First-principles data

crystal & theory & lattice vibrational entropy at 50 K [J/(mol K)] & lattice vibrational entropy at 100 K [J/(mol K)] & lattice vibrational entropy at 200 K [J/(mol K)] & lattice vibrational entropy at 298 K [J/(mol K)] & lattice vibrational entropy at 600 K [J/(mol K)] & lattice vibrational entropy at 1000 K [J/(mol K)] \\
\hline
CaFe2O4-type SrY$_{2}$O$_{4}$ & r2SCAN & 9.1 & 38.5 & 104.3 & 158.2 & 268.8 & 354.9 \\